According to HSE06, rhombohedral AlGaIn3N5 (R3m) (uniaxial strain ε = -2.25% along [11-20]) has a calculated bandgap energy of 1.1 eV.
According to HSE06, NaCl-type CaTe has a total magnetic moment per atom of 0.0 Bohr magnetons per atom.
At the r2SCAN level, tetragonal Cr3MnRh12 (P4/mmm) shows a formation energy from the elements of -0.2 eV per atom.
At the r2SCAN level, orthorhombic Cu5Zn (Cmmm) shows an average net Bader charge per Cu atom of -0.05 e and an average net Bader charge per Zn atom of 0.24 e.
According to r²SCAN+D3(BJ), orthorhombic Al3As2GaP2 (Amm2) (+1.6% strain along [100], no Poisson relaxation) (remark: without LO-TO splitting) has an ω_max(Γ) of 424 cm⁻¹.
According to r2SCAN, VW4Mo2 (P-1) has a free-carrier plasma energy without interband screening of 6.80 eV, an unscreened plasma energy (minimum over polarisation directions) of 6.59 eV, a first (lowest) plasmon energy of 10.76 eV, a LSPR quality factor −ε′/ε″ (λ = 633 nm) of 0.03, an absorptance averaged over the solar spectrum in the opaque limit of 37 % and a daylight transmittance of a 10 nm film of 18 %.
According to r²SCAN+rVV10 with HSE06 band edges, P4/mmm TlAlF4(001) on P4/nmm SnO(001) has a valence band offset of the film with respect to the substrate of -2.74 eV and a conduction band offset of the film with respect to the substrate of 2.28 eV.
According to r2SCAN, the (010) surface of La3In2 (Immm) (11.1 Å film) has an E_surf of 1.0 J m-2.
According to HSE06, orthorhombic C4Ca2Ni (Ibam) has a calculated bandgap energy of 0.6 eV.
According to r²SCAN+U, monoclinic AlB2MnO8Pb2 (P2_1/c) has an effective hole mass along a direction tilted 10° from the normal to the b–c plane of 0.87 m₀, an effective mass of holes in the b direction of 2.9 m₀ and a valence-band hole effective mass at an angle of 10° to c of 11 m₀.
According to r²SCAN+rVV10, tetragonal Ca2CsP2Rb (P4mm) has an E above hull of 4 meV atom⁻¹, a crystal binding energy relative to isolated atoms of 3.18 eV per atom and a crystallographic density D_x of 3.00 g/cm^3.
At the r2SCAN level, rhombohedral S2TlYb (R-3m) shows a band gap pressure coefficient of -14.8 meV/GPa, a calculated dE_g/d ln V of 0.71 eV, a calculated rate of change of the minimum vertical gap with the natural logarithm of volume of 0.17 eV, a logarithmic derivative of the magnetic moment with respect to volume of 0.29 and a bulk modulus under hydrostatic loading of 48.1 GPa.
At the r2SCAN level, monoclinic CoFePt4 (P2_1/m) shows a total magnetic moment per atom of 1.1 Bohr magnetons per atom.
At the r²SCAN+rVV10 level, rhombohedral Bi3SeTe4Y8 (R-3m) shows an electronic DOS at the Fermi energy of 0.36 per eV per atom.
According to r²SCAN+rVV10 with HSE06 band edges, antisite tellurium on the zinc sublattice (Te_Zn) in monoclinic Cd2Te3Zn (Cc) (at the allowed chemical potentials that minimize its formation energy) has a defect formation energy ΔH_D,q (q = +2, E_F = E_V) of 1.05 eV, a defect formation energy ΔH_D,q (q = +1, E_F = E_V) of 1.17 eV, a defect formation energy ΔH_D,q (q = 0, E_F = E_V) of 1.73 eV, a defect formation energy ΔH_D,q (q = -1, E_F = E_V) of 3.04 eV and a defect formation energy ΔH_D,q (q = -2, E_F = E_V) of 4.42 eV.
At the r²SCAN+rVV10 level, monoclinic F10I6Rb6Sn5 (C2/m) shows a compression modulus of 19 GPa.
At the r2SCAN level, trigonal Ca2MgO8RaSi2 (P-3) shows a conduction-band effective mass of 0.40 m₀.
At the TASK level, triclinic Br5Cs2Li2Na (P1) (uniaxial strain ε = +3% along [100]) shows a conduction-band effective mass of 0.43 m₀.
According to PBEsol, tetragonal As2BaNbNi (I-4m2) has a lowest zone-center optical phonon frequency (negative if imaginary) of 79.46 cm⁻¹, a phonon-induced electrical resistivity parallel to the basal plane at 300 K of 93.61 uOhm cm, a c-axis ρ_e-ph at 300 K of 147.9 uOhm cm, a λ of 0.487 and a 300 K electron mean free path of 2.217 nm.
According to r2SCAN, cubic CdMg3S4 (P-43m) has a conduction-band effective mass of 0.27 m₀.
According to r²SCAN+U, the (001) surface of YCrO4 (I41/a) (ending in 2 O over YCr, from the bulk band edges) has a surface EA of 5.5 eV.
According to r²SCAN+rVV10, cubic La3OY (Pm-3m) has a formation energy from the elements of -1.3 eV per atom.
According to WC, a germanium atom occupying an oxygen lattice site (Ge_O) in monoclinic BaO4W (C2/c) (1 of 16 replaced) (remark: doubtful: it includes the strain energy of another functional's geometry) has an energy of substitution of 7.4 eV.
According to r2SCAN, hexagonal GaMg3Y3Zn2 (P-62m) has an electronic DOS at the Fermi energy of 0.63 per eV per atom.
At the PBEsol level, tetragonal Au5Co (P4/mmm) shows a cell volume per atom of 16 Å3/atom.
According to r2SCAN, orthorhombic CuTiZnZr (Pma2) has a spontaneous magnetization of 0.19 T and a spin polarization at the Fermi level of -26 %.
At the r²SCAN shifted to the HSE06 gap level, monoclinic H4Mg2Ni (C2/c) shows a static refractive index n(0) of 2.48, an electronic part of the relative permittivity (ε_el) of 6.13, a real part of the complex refractive index at 589 nm of 2.71, a Δn (long-wavelength limit) of 0.013, a Δn(589 nm) of 0.019 and an energy at which direct absorption first reaches 1 per micrometre of 2.78 eV.
At the r²SCAN+U level, trigonal Br6PbTlU (P-31c) shows a number of 6d electrons per uranium atom in filled states of 1.7, a number of 5f electrons per uranium atom in filled states of 3.2, an occupied U 5f band centre relative to the VBM of -0.13 eV, a number of 4p electrons per bromine atom in filled states of 5.4 and an occupied Br 4p band centre relative to the VBM of -3.33 eV.
At the r²SCAN with HSE06's shift level, a-Y26.8Mg16.5O56.7 (remark: a learned potential made the glass) shows a calculated E_Tauc of 4.893 eV and a RI at 633 nm of 1.915.
At the r2SCAN level, monoclinic MnPS (P2_1/c) shows a compression modulus of 111 GPa.
According to r2SCAN, cubic AlCuScY (F-43m) has a N_4d(E_F) of Y in states/(eV·Y atom) of 0.81, a N_3d(E_F) of Sc in states/(eV·Sc atom) of 1.07, a N_3d(E_F) of Cu in states/(eV·Cu atom) of 0.16 and a N_3p(E_F) of Al in states/(eV·Al atom) of 0.28.
At the r²SCAN+D3(BJ)-ATM level, orthorhombic B6InP7 (Imm2) shows a formation energy from the elements of -0.3 eV per atom.